DFT results

According to PW91, SiO₂ (I4₁/amd) (remark: doubtful: it includes the strain energy of another functional's geometry) has a ΔE relative to the rutile structure of 47.40 meV per atom.